DFT results

Fe2Pd8As in C2/m by r²SCAN => unit cell volume (22 atoms) 323.6 Å³
Pt17Ag8Ge3 in R32 by r²SCAN+rVV10 => unit cell volume (hexagonal axes, 84 atoms) 1307 Å³, volume per atom 15.56 Å³
Cs2PdI6 in I4/mmm by r²SCAN => unit cell volume (18 atoms) 767.2 Å³
Ni3ZnO7 in R-3 by GAM => unit cell volume (hexagonal axes) 722.5 Å³, number of formula units Z 6